- InHf5S8 (indium hafnium sulfide) [C2/m, No. 12]: r2SCAN energy above the convex hull 67 meV atom⁻¹, cohesive energy per atom 5.71 eV per atom, total DOS at the Fermi energy 0.51 per eV per atom, unenhanced Sommerfeld coefficient γ 16.9 mJ/(mol K²), density ρ 7.01 g/cc, E_form (SOC) -1.579 eV per atom
- BaAgCu2Cl6 [P-1]: r²SCAN+rVV10 energy above the convex hull 50 meV atom⁻¹, cohesive energy per atom 3.52 eV per atom, total DOS at the Fermi energy 0.40 per eV per atom, unenhanced Sommerfeld coefficient γ 9.5 mJ/(mol K²), density ρ 4.01 g/cc
- Nb-Pd-In compound NbPd4In [C2/m, No. 12]: r2SCAN energy above the convex hull 61 meV atom⁻¹, cohesive energy per atom 4.65 eV per atom, total DOS at the Fermi energy 0.49 per eV per atom, unenhanced Sommerfeld coefficient γ 6.96 mJ/(mol K²), density ρ 10.94 g/cc
- Y-Sc-Mg-In compound YScMgIn [F-43m, No. 216]: r2SCAN energy above the convex hull 33 meV atom⁻¹, cohesive energy per atom 3.44 eV per atom, total DOS at the Fermi energy 0.67 per eV per atom, unenhanced Sommerfeld coefficient γ 6.28 mJ/(mol K²), density ρ 4.63 g/cc
- Ag5SnSe6 (silver tin selenide) [C2/m, No. 12]: r2SCAN energy above the convex hull 24 meV atom⁻¹, cohesive energy per atom 2.91 eV per atom, total DOS at the Fermi energy 0.44 per eV per atom, unenhanced Sommerfeld coefficient γ 12.4 mJ/(mol K²), density ρ 7.20 g/cc, E_form (SOC) -0.181 eV per atom
- Pd6AgZn2 [Fmmm]: r2SCAN energy above the convex hull 39 meV atom⁻¹, cohesive energy per atom 3.68 eV per atom, total DOS at the Fermi energy 0.42 per eV per atom, unenhanced Sommerfeld coefficient γ 9.00 mJ/(mol K²), density ρ 10.96 g/cc
- Mg-Pt-Sn compound Mg4Pt5Sn6 [R3m, No. 160]: r2SCAN energy above the convex hull 0.0 meV atom⁻¹, cohesive energy per atom 4.34 eV per atom, total DOS at the Fermi energy 0.38 per eV per atom, unenhanced Sommerfeld coefficient γ 13.3 mJ/(mol K²), density ρ 9.35 g/cc, E_form (SOC) -0.667 eV per atom
- Fe-Zn compound Fe3Zn4 [P63/m, No. 176]: r2SCAN energy above the convex hull 33 meV atom⁻¹, cohesive energy per atom 2.83 eV per atom, total DOS at the Fermi energy 0.35 per eV per atom, unenhanced Sommerfeld coefficient γ 5.88 mJ/(mol K²), density ρ 7.96 g/cc
- ScFe4P2 (scandium iron phosphide) [P42/mnm, No. 136]: r2SCAN energy above the convex hull 19 meV atom⁻¹, cohesive energy per atom 4.82 eV per atom, total DOS at the Fermi energy 0.62 per eV per atom, unenhanced Sommerfeld coefficient γ 10.29 mJ/(mol K²), density ρ 6.00 g/cc
- MnPd6Te [P4/mmm]: r2SCAN energy above the convex hull 51 meV atom⁻¹, cohesive energy per atom 4.05 eV per atom, total DOS at the Fermi energy 0.66 per eV per atom, unenhanced Sommerfeld coefficient γ 12.40 mJ/(mol K²), density ρ 10.82 g/cc, E_form (SOC) -0.277 eV per atom
- AgSn3Se6 [R3]: r²SCAN+rVV10 energy above the convex hull 94 meV atom⁻¹, cohesive energy per atom 3.29 eV per atom, total DOS at the Fermi energy 0.56 per eV per atom, unenhanced Sommerfeld coefficient γ 13.1 mJ/(mol K²), density ρ 6.04 g/cc, E_form (SOC) -0.310 eV per atom
- Mn4GeSiC2 [P-6m2, No. 187]: r2SCAN energy above the convex hull 105 meV atom⁻¹, cohesive energy per atom 4.68 eV per atom, total DOS at the Fermi energy 0.08 per eV per atom, unenhanced Sommerfeld coefficient γ 1.44 mJ/(mol K²), density ρ 6.56 g/cc
- YCaTeSe [R3m, No. 160]: r²SCAN+rVV10 energy above the convex hull 57 meV atom⁻¹, cohesive energy per atom 4.87 eV per atom, total DOS at the Fermi energy 0.40 per eV per atom, unenhanced Sommerfeld coefficient γ 3.80 mJ/(mol K²), density ρ 5.13 g/cc, E_form (SOC) -1.928 eV per atom
- Sc-Co-Ga compound Sc4CoGa3 [P4/mmm, No. 123]: r2SCAN energy above the convex hull 19 meV atom⁻¹, cohesive energy per atom 4.26 eV per atom, total DOS at the Fermi energy 0.32 per eV per atom, unenhanced Sommerfeld coefficient γ 6.08 mJ/(mol K²), density ρ 5.18 g/cc
- SrRhSi2 (strontium rhodium silicide) [Cmcm, No. 63]: r2SCAN energy above the convex hull 62 meV atom⁻¹, cohesive energy per atom 4.85 eV per atom, total DOS at the Fermi energy 0.32 per eV per atom, unenhanced Sommerfeld coefficient γ 3.08 mJ/(mol K²), density ρ 5.13 g/cc
- Ba6AsS2Br3 [C2/m, No. 12]: r²SCAN+rVV10 energy above the convex hull 0.0 meV atom⁻¹, cohesive energy per atom 4.36 eV per atom, total DOS at the Fermi energy 0.36 per eV per atom, unenhanced Sommerfeld coefficient γ 10.1 mJ/(mol K²), density ρ 4.77 g/cc
- RhIrZn4Ge2 (rhodium iridium zinc germanide) [P-6m2, No. 187]: r2SCAN energy above the convex hull 15 meV atom⁻¹, cohesive energy per atom 3.57 eV per atom, total DOS at the Fermi energy 0.18 per eV per atom, unenhanced Sommerfeld coefficient γ 3.36 mJ/(mol K²), density ρ 9.53 g/cc, E_form (SOC) -0.291 eV per atom
- Ta-Rh-Ir-Ga compound TaRhIrGa [I-4m2, No. 119]: r2SCAN energy above the convex hull 0.0 meV atom⁻¹, cohesive energy per atom 6.54 eV per atom, total DOS at the Fermi energy 0.19 per eV per atom, unenhanced Sommerfeld coefficient γ 1.76 mJ/(mol K²), density ρ 15.28 g/cc, E_form (SOC) -0.700 eV per atom
- MgSc4C2Sb [P-6m2, No. 187]: r2SCAN energy above the convex hull 63 meV atom⁻¹, cohesive energy per atom 5.10 eV per atom, total DOS at the Fermi energy 0.32 per eV per atom, unenhanced Sommerfeld coefficient γ 6.08 mJ/(mol K²), density ρ 3.87 g/cc, E_form (SOC) -0.652 eV per atom
- Zr-Ru-Al compound ZrRuAl5 [P4/mmm, No. 123]: r2SCAN energy above the convex hull 41 meV atom⁻¹, cohesive energy per atom 4.87 eV per atom, total DOS at the Fermi energy 0.33 per eV per atom, unenhanced Sommerfeld coefficient γ 5.53 mJ/(mol K²), density ρ 4.59 g/cc
- W2Ir2PtB5 (tungsten iridium platinum boride) [Imm2, No. 44]: r2SCAN energy above the convex hull 17 meV atom⁻¹, cohesive energy per atom 7.03 eV per atom, total DOS at the Fermi energy 0.33 per eV per atom, unenhanced Sommerfeld coefficient γ 7.9 mJ/(mol K²), density ρ 15.44 g/cc, E_form (SOC) -0.330 eV per atom
- Sr2PdPt3Al4 [P-4m2]: r2SCAN energy above the convex hull 0.0 meV atom⁻¹, cohesive energy per atom 4.92 eV per atom, total DOS at the Fermi energy 0.47 per eV per atom, unenhanced Sommerfeld coefficient γ 11.0 mJ/(mol K²), density ρ 8.19 g/cc, E_form (SOC) -0.997 eV per atom
- LaCo3Si7 (lanthanum cobalt silicide) [R-3c, No. 167]: r2SCAN energy above the convex hull 133 meV atom⁻¹, cohesive energy per atom 4.98 eV per atom, total DOS at the Fermi energy 0.17 per eV per atom, unenhanced Sommerfeld coefficient γ 4.5 mJ/(mol K²), density ρ 5.56 g/cc
- ZrZnSi (zirconium zinc silicide) [Pnma, No. 62]: r2SCAN energy above the convex hull 32 meV atom⁻¹, cohesive energy per atom 4.56 eV per atom, total DOS at the Fermi energy 0.15 per eV per atom, unenhanced Sommerfeld coefficient γ 1.05 mJ/(mol K²), density ρ 6.28 g/cc